Within r2SCAN+rVV10 shifted to the HSE06 gap, rhombohedral TeSe2 in R-3m is found to have a real part of the refractive index at 589 nm with the electric field perpendicular to c of 5.48 and a c-axis refractive index at 589 nm of 4.46. Fe2O3 in C2/m was studied in r2SCAN+U, where its crystal density equals 4.85 g/cm3 and its E_compound − E_competing phases equals 46 meV/atom. As measured, Fe2O3 (hematite, R-3c) has a density of 5100 kg/m³. Within r²SCAN, AuSbOS in P21 is found to have a C46 of -0.3 GPa. LiBiSnTe3 in P3m1 was studied in HSE06, where its computed E_g (direct) equals 0.81 eV and its computed SOC-corrected band gap equals 0.08 eV. rhombohedral ordered Sn0.25Ge0.125Si0.625 in R3m was studied in HISS, where its computed min. direct gap equals 1.060 eV and its harmonic average of the effective mass of holes over crystal directions equals 0.165 m_0. rhombohedral K2FeRuO6 in R3m (-1% uniaxial strain parallel to [0001]) was studied in PBEsol, where its volume per atom equals 13.3 Å3/atom. Within r2SCAN+rVV10 with HSE06 band edges, cubic PrHg(110) on a triclinic HfZrO4(001) [baddeleyite (001)] substrate (remark: this method failed a lab check: a barrier's change between two metals on one substrate; 4f levels left out) is found to have an electron injection barrier of 0.69 eV and a hole injection barrier of 4.68 eV. Within r²SCAN, PbCu16B14PoSe32 in I-4 is found to have a crystal density of 5.85 g/cm3, an E_compound − E_competing phases of 132 meV/atom and a cohesion energy of 3.77 eV/atom. Zr6CN in P-31c was studied in r²SCAN, where its Zr-site V_zz equals -12.8 ×10²¹ V/m², its Zr-site field-gradient asymmetry parameter equals 0.29, its magnitude of the Zr quadrupole coupling constant equals 54.3 MHz, its highest nuclear quadrupole resonance frequency of zirconium equals 16.0 MHz, its C-site V_zz equals -0.09 ×10²¹ V/m² and its C-site field-gradient asymmetry parameter equals 0.00. Ba6N3Br2Cl in C2/m was studied in r2SCAN+rVV10, where its formation energy per atom equals -1.55 eV/atom. Within SevenNet-l3i5 (machine-learned potential), hexagonal ordered Sn0.5Ge0.25Si0.25 in P-6m2 is found to have a volume per atom of 28.5 Å3/atom. Interstitial Be in MgBeO2 in Pna21 was studied in HSE06 (remark: further charges may be stable), where its ε(2+/+) − E_v equals 5.39 eV, its E_c − ε(2+/+) equals 1.16 eV, its ε(+/0) − E_v equals 5.52 eV and its E_c − ε(+/0) equals 1.04 eV. Within r²SCAN, C14 FeBe2 is found to have a pressure coefficient of the highest-frequency mode of 6.6 cm-1/GPa, a −∂ln ν/∂ln V for the topmost phonon mode of 1.15, a γ_min for phonon modes with ω ≥ 50 cm-1 of 0.89 and a K_0 of 154 GPa. Within PET-MAD-S 1.6 (machine-learned potential), trigonal TiMoGeC3 in P3m1 (-0.8% (0001) biaxial strain) is found to have a lowest Γ-point phonon frequency excluding acoustic modes (imaginary reported as negative) of 50.70 cm-1. Within r2SCAN+rVV10, amorphous Ge20As19Se37S24 (remark: a learned potential made the glass) is found to have a harmonic c_V at 500 K of 0.369 kJ/(kg K) and a harmonic c_V at 600 K of 0.372 kJ/(kg K). Within r2SCAN+U+rVV10 shifted to the HSE06 gap, orthorhombic Tl2VBr5 in Cmcm is found to have a n_a(589 nm) of 2.33, a n_b(589 nm) of 2.31 and a c-axis refractive index at 589 nm of 2.25. orthorhombic BaSrAg5Al5 in Amm2 was studied in r²SCAN, where its computed energy band gap equals 0.00 eV. cubic MnIrCoSn in F-43m (+2% uniaxial strain parallel to [110]) was studied in CHGNet 0.3.0 (machine-learned potential), where its volume per atom equals 14.7 Å3/atom. monoclinic C19H13CoNO5 in C2/c was studied in r2SCAN+rVV10, where its net magnetic moment μ equals 0.00 μB per atom. Within PET-OMat-S (machine-learned potential), tetragonal Ba2Nb5O9 in P4/mmm ((001) biaxial strain, ε_∥ = +3%, ε_⊥ = 0) is found to have an E_strained − E_unstrained of 31.36 meV/atom and an average in-plane stress (tensile positive) of 11.19 GPa. Within r²SCAN, trigonal Fr2Al2Sb2O7 in P-3m1 is found to have a Fr-site V_zz of 12.0 ×10²¹ V/m², a Fr-site field-gradient asymmetry parameter of 0.00, an Al-site V_zz of -1.01 ×10²¹ V/m², an Al-site field-gradient asymmetry parameter of 0.00, a magnitude of the Al quadrupole coupling constant of 3.59 MHz and a highest nuclear quadrupole resonance frequency of aluminum of 1.08 MHz. Within r²SCAN, the (110) surface of tetragonal SrLaFeO4 in I4mm (remark: may be polar) is found to have a surface energy per unit area of 1.75 J/m². Mg3ZnSeTe3 in P3m1 was studied in PET-OMat-S (machine-learned potential), where its volume per atom equals 31.3 Å3/atom. trigonal ordered TiMoS2.5Te1.5 in P3m1 (+0.75% uniaxial strain parallel to [1-100]) was studied in r2SCAN+D3(BJ), where its DOS near E_F (about ±0.4 eV) equals 0.396 states/eV per atom, its E_strained − E_unstrained equals 0.266 meV/atom and its uniaxial tensile stress (negative in compression) equals 0.672 GPa.